{"compound": "RuAs2O6", "space_group": "P42/mnm", "system": "double counting: fixed, bands: r2scan, kelvin: 600", "method": "r2SCAN+DMFT at 600 K with a fixed double counting, paramagnetic, with an assumed rate for phonons", "remark": "with mostly assumed scattering", "paramagnetic-state electrical resistivity at 600 K from dynamical mean-field theory [uOhm cm]": 148}